* PtRb$_2$C$_2$ [P$\bar{3}$m1]: r2SCAN+SOC (remark: The undoped crystal's own electrons and holes change the coefficient by 10 μV/K or more up to 10¹⁹ per cm³ at 900 K, and the second set's often at heavier doping and lower temperature too. Those values hang on the gap, and on giving electrons and holes the same relaxation time. r2SCAN usually makes a gap too narrow. HSE06 gives these bands a gap of 1.49 eV) 600 K thermoelectric power (TEP) without doping -59 μV/K, 900 K thermoelectric power (TEP) without doping -20 μV/K
* NbSeCl$_3$ [P2/c]: r2SCAN+SOC (remark: The undoped crystal's own electrons and holes change the coefficient by 10 μV/K or more up to 10¹⁹ per cm³ at 900 K, and the second set's often at heavier doping and lower temperature too. Those values hang on the gap, and on giving electrons and holes the same relaxation time. r2SCAN usually makes a gap too narrow. HSE06 gives these bands a gap of 1.81 eV) Seebeck coefficient α without doping (second most conductive axis, T = 600 K) 272 μV/K, Seebeck coefficient α without doping (second most conductive axis, T = 900 K) 176 μV/K, undoped Seebeck coefficient along the third-best conducting direction at 600 K 310 μV/K, undoped Seebeck coefficient along the third-best conducting direction at 900 K 222 μV/K
* Ag3SnP7 [P21/m]: r2SCAN+SOC (remark: The undoped crystal's own electrons and holes change the coefficient by 10 μV/K or more up to 10¹⁸ per cm³ at 600 K and up to 10¹⁹ at 900 K, and the second set's often at heavier doping and lower temperature too. Those values hang on the gap, and on giving electrons and holes the same relaxation time. r2SCAN usually makes a gap too narrow. HSE06 gives these bands a gap of 1.09 eV) 600 K thermoelectric power (TEP) without doping -144 μV/K, 900 K thermoelectric power (TEP) without doping -84 μV/K
* Ag2TeS [Cmc21]: HSE06+SOC Seebeck coefficient along a at zero doping and T = 300 K 19 μV/K, Seebeck coefficient along a at zero doping and T = 600 K 22 μV/K, Seebeck coefficient along a at zero doping and T = 900 K 22 μV/K, intrinsic b-axis thermopower at 300 K -36 μV/K, intrinsic b-axis thermopower at 600 K -56 μV/K, intrinsic b-axis thermopower at 900 K -65 μV/K
* CaBaSi [Pnma]: HSE06+SOC Seebeck coefficient along a at zero doping and T = 600 K -79 μV/K, intrinsic b-axis thermopower at 600 K -382 μV/K, intrinsic b-axis thermopower at 900 K -275 μV/K, intrinsic c-axis thermopower at 600 K -454 μV/K, intrinsic c-axis thermopower at 900 K -311 μV/K
* Sr4N2S [Cmcm]: r2SCAN+SOC (remark: The undoped crystal's own electrons and holes change the coefficient by 10 μV/K or more up to 10¹⁹ per cm³ at 900 K, and the second set's often at heavier doping and lower temperature too. Those values, of which some even have their sign reversed, hang on the gap, and on giving electrons and holes the same relaxation time. r2SCAN usually makes a gap too narrow. HSE06 gives these bands a gap of 1.32 eV) 600 K thermoelectric power (TEP) without doping -495 μV/K, 900 K thermoelectric power (TEP) without doping -390 μV/K
* In$_4$P$_6$N$_{12}$S [Cm]: HSE06+SOC intrinsic S(900 K) along the σ$_{max}$ axis -6 μV/K, Seebeck coefficient α without doping (second most conductive axis, T = 900 K) 154 μV/K, undoped Seebeck coefficient along the third-best conducting direction at 900 K -543 μV/K
* ThNiSn [F-43m]: r2SCAN+SOC (remark: The undoped crystal's own electrons and holes change the coefficient by 10 μV/K or more up to 10¹⁹ per cm³ at 300 K, up to 10²⁰ at 600 K and up to 10²⁰ at 900 K, and the second set's often at heavier doping and lower temperature too. Those values, of which some even have their sign reversed, hang on the gap, and on giving electrons and holes the same relaxation time. HSE06 gives these bands a gap of 0.20 eV) 300 K thermoelectric power (TEP) without doping -19 μV/K, 600 K thermoelectric power (TEP) without doping -21 μV/K, 900 K thermoelectric power (TEP) without doping -27 μV/K
* Ag3SbS4 [Pmn21]: HSE06+SOC 900 K thermoelectric power (TEP) without doping -492 μV/K
* NiAs-type MgTe [P6$_3$/mmc]: r2SCAN+SOC (remark: The undoped crystal's own electrons and holes change the coefficient by 10 μV/K or more up to 10¹⁸ per cm³ at 900 K, and the second set's often at heavier doping and lower temperature too. Those values hang on the gap, and on giving electrons and holes the same relaxation time. r2SCAN usually makes a gap too narrow. HSE06 gives these bands a gap of 1.24 eV) 600 K thermoelectric power (TEP) without doping -491 μV/K, 900 K thermoelectric power (TEP) without doping -359 μV/K
* 2H-AgGaO2 [P63/mmc]: r2SCAN+SOC (remark: The undoped crystal's own electrons and holes change the coefficient by 10 μV/K or more up to 10¹⁸ per cm³ at 900 K, and the second set's often at heavier doping and lower temperature too. Those values hang on the gap, and on giving electrons and holes the same relaxation time. r2SCAN usually makes a gap too narrow. HSE06 gives these bands a gap of 2.05 eV) 900 K thermoelectric power (TEP) without doping -345 μV/K
* SnHgCu$_2$SeS$_3$ [Cm]: r2SCAN+SOC (remark: The undoped crystal's own electrons and holes change the coefficient by 10 μV/K or more up to 10¹⁹ per cm³ at 300 K, up to 10²⁰ at 600 K and up to 10²⁰ at 900 K, and the second set's often at heavier doping and lower temperature too. Those values, of which some even have their sign reversed, hang on the gap, and on giving electrons and holes the same relaxation time. r2SCAN usually makes a gap too narrow. HSE06 gives these bands a gap of 0.62 eV) undoped Seebeck coefficient along the third-best conducting direction at 300 K -56 μV/K, undoped Seebeck coefficient along the third-best conducting direction at 600 K -35 μV/K, undoped Seebeck coefficient along the third-best conducting direction at 900 K -47 μV/K
* SnSc$_2$Te$_4$ [C2/m]: HSE06+SOC intrinsic S(300 K) along the σ$_{max}$ axis -222 μV/K, intrinsic S(600 K) along the σ$_{max}$ axis -139 μV/K, intrinsic S(900 K) along the σ$_{max}$ axis -104 μV/K, Seebeck coefficient α without doping (second most conductive axis, T = 300 K) -62 μV/K, Seebeck coefficient α without doping (second most conductive axis, T = 600 K) -28 μV/K, Seebeck coefficient α without doping (second most conductive axis, T = 900 K) -8 μV/K
* AlInCu$_2$Se$_2$S$_2$ [P1]: HSE06+SOC intrinsic S(900 K) along the σ$_{max}$ axis -576 μV/K, Seebeck coefficient α without doping (second most conductive axis, T = 900 K) -673 μV/K, undoped Seebeck coefficient along the third-best conducting direction at 900 K -684 μV/K
* CdCa$_2$As$_2$ [Cmc2$_1$]: r2SCAN+SOC Seebeck coefficient along a at zero doping and T = 900 K -328 μV/K, intrinsic c-axis thermopower at 900 K -212 μV/K
* FeTaP [Pnma]: HSE06+SOC intrinsic c-axis thermopower at 300 K 5 μV/K, intrinsic c-axis thermopower at 600 K 9 μV/K, intrinsic c-axis thermopower at 900 K 13 μV/K
* Cr$_2$ThB$_6$ [Immm]: r2SCAN+SOC (remark: The undoped crystal's own electrons and holes change the coefficient by 10 μV/K or more up to 10²¹ per cm³ at 300 K, up to 10²¹ at 600 K and up to 10²¹ at 900 K, and the second set's often at heavier doping and lower temperature too. Those values hang on the overlap, and on giving electrons and holes the same relaxation time. r2SCAN can close a real gap) intrinsic c-axis thermopower at 300 K -7 μV/K, intrinsic c-axis thermopower at 600 K -21 μV/K, intrinsic c-axis thermopower at 900 K -26 μV/K
* BiAuOS [C2/m]: r2SCAN+SOC (remark: The undoped crystal's own electrons and holes change the coefficient by 10 μV/K or more up to 10²⁰ per cm³ at 300 K, up to 10²⁰ at 600 K and up to 10²⁰ at 900 K, and the second set's often at heavier doping and lower temperature too. Those values hang on the overlap, and on giving electrons and holes the same relaxation time. r2SCAN can close a real gap. HSE06 gives these bands a gap of 0.03 eV) undoped Seebeck coefficient along the third-best conducting direction at 300 K -17 μV/K, undoped Seebeck coefficient along the third-best conducting direction at 600 K -33 μV/K, undoped Seebeck coefficient along the third-best conducting direction at 900 K -40 μV/K
* SrCa3Sn2 [Pmc21]: r2SCAN+SOC (remark: The undoped crystal's own electrons and holes change the coefficient by 10 μV/K or more up to 10¹⁸ per cm³ at 600 K and up to 10¹⁹ at 900 K, and the second set's often at heavier doping and lower temperature too. Those values, of which some even have their sign reversed, hang on the gap, and on giving electrons and holes the same relaxation time. r2SCAN usually makes a gap too narrow. HSE06 gives these bands a gap of 0.57 eV) intrinsic c-axis thermopower at 300 K 589 μV/K, intrinsic c-axis thermopower at 600 K 279 μV/K, intrinsic c-axis thermopower at 900 K 137 μV/K
* GeSe [R$\bar{3}$m]: HSE06+SOC Seebeck coefficient along a at zero doping and T = 300 K -246 μV/K, Seebeck coefficient along a at zero doping and T = 600 K -153 μV/K, Seebeck coefficient along a at zero doping and T = 900 K -122 μV/K, intrinsic c-axis thermopower at 300 K 34 μV/K, intrinsic c-axis thermopower at 600 K 7 μV/K, intrinsic c-axis thermopower at 900 K 1 μV/K
* BaCaMgSb2 [Cmc21]: r2SCAN+SOC (remark: The undoped crystal's own electrons and holes change the coefficient by 10 μV/K or more up to 10¹⁸ per cm³ at 600 K and up to 10¹⁹ at 900 K, and the second set's often at heavier doping and lower temperature too. Those values hang on the gap, and on giving electrons and holes the same relaxation time. r2SCAN usually makes a gap too narrow. HSE06 gives these bands a gap of 0.63 eV) 900 K thermoelectric power (TEP) without doping -64 μV/K
* Zn$_4$CdTe$_4$S [Imm2]: r2SCAN+SOC Seebeck coefficient along a at zero doping and T = 900 K -230 μV/K, intrinsic b-axis thermopower at 900 K -747 μV/K, intrinsic c-axis thermopower at 900 K -526 μV/K
* GaYI [P$\bar{3}$m1]: r2SCAN+SOC (remark: The undoped crystal's own electrons and holes change the coefficient by 10 μV/K or more up to 10²¹ per cm³ at 300 K, up to 10²¹ at 600 K and up to 10²¹ at 900 K, and the second set's often at heavier doping and lower temperature too. Those values, of which some even have their sign reversed, hang on the overlap, and on giving electrons and holes the same relaxation time. r2SCAN can close a real gap. HSE06 gives these bands no gap) 300 K thermoelectric power (TEP) without doping -45 μV/K, 600 K thermoelectric power (TEP) without doping -66 μV/K, 900 K thermoelectric power (TEP) without doping -75 μV/K
* CdYb$_2$Sb$_2$ [Cmc2$_1$]: r2SCAN+SOC (remark: The undoped crystal's own electrons and holes change the coefficient by 10 μV/K or more up to 10²¹ per cm³ at 300 K, up to 10²¹ at 600 K and up to 10²¹ at 900 K, and the second set's often at heavier doping and lower temperature too. Those values, of which some even have their sign reversed, hang on the overlap, and on giving electrons and holes the same relaxation time. r2SCAN can close a real gap. HSE06 gives these bands no gap; The holes are so heavy that they may hop rather than move in bands, which the calculation assumes) 300 K thermoelectric power (TEP) without doping -66 μV/K, 600 K thermoelectric power (TEP) without doping -74 μV/K, 900 K thermoelectric power (TEP) without doping -79 μV/K
* WSeS [P$\bar{3}$m1]: HSE06+SOC Seebeck coefficient along a at zero doping and T = 900 K -81 μV/K, intrinsic c-axis thermopower at 900 K -494 μV/K
* Sn$_2$K$_2$O$_3$ [I2$_1$3]: r2SCAN+SOC 900 K thermoelectric power (TEP) without doping 403 μV/K
* AuHoGe [P6$_3$mc]: r2SCAN+SOC (remark: The undoped crystal's own electrons and holes change the coefficient by 10 μV/K or more up to 10²⁰ per cm³ at 300 K, up to 10²⁰ at 600 K and up to 10²⁰ at 900 K, and the second set's often at heavier doping and lower temperature too. Those values, of which some even have their sign reversed, hang on the overlap, and on giving electrons and holes the same relaxation time. r2SCAN can close a real gap. In the DFT code and without spin-orbit coupling, HSE06 gives these bands no gap) 300 K thermoelectric power (TEP) without doping -34 μV/K, 600 K thermoelectric power (TEP) without doping -30 μV/K, 900 K thermoelectric power (TEP) without doping -21 μV/K
* AgInGeTe4 [I-4]: HSE06+SOC Seebeck coefficient along a at zero doping and T = 600 K 161 μV/K, Seebeck coefficient along a at zero doping and T = 900 K 130 μV/K, intrinsic c-axis thermopower at 600 K -29 μV/K, intrinsic c-axis thermopower at 900 K 56 μV/K
* ZnBa$_2$Sb$_2$ [Ibam]: HSE06+SOC intrinsic c-axis thermopower at 300 K 354 μV/K, intrinsic c-axis thermopower at 600 K 261 μV/K, intrinsic c-axis thermopower at 900 K 185 μV/K
* GeRuS [Pmn2$_1$]: r2SCAN+SOC (remark: The undoped crystal's own electrons and holes change the coefficient by 10 μV/K or more up to 10¹⁸ per cm³ at 600 K and up to 10¹⁹ at 900 K, and the second set's often at heavier doping and lower temperature too. Those values, of which some even have their sign reversed, hang on the gap, and on giving electrons and holes the same relaxation time. r2SCAN usually makes a gap too narrow. HSE06 gives these bands a gap of 1.34 eV) Seebeck coefficient along a at zero doping and T = 600 K -434 μV/K, Seebeck coefficient along a at zero doping and T = 900 K -386 μV/K, intrinsic b-axis thermopower at 600 K 142 μV/K, intrinsic b-axis thermopower at 900 K 53 μV/K, intrinsic c-axis thermopower at 600 K 115 μV/K, intrinsic c-axis thermopower at 900 K -5 μV/K
* HgP$_2$ [R3m]: HSE06+SOC 600 K thermoelectric power (TEP) without doping -356 μV/K, 900 K thermoelectric power (TEP) without doping -216 μV/K
* hexagonal GeSb$_2$Te$_4$ [R$\bar{3}$m]: HSE06+SOC 300 K thermoelectric power (TEP) without doping 40 μV/K, 600 K thermoelectric power (TEP) without doping 55 μV/K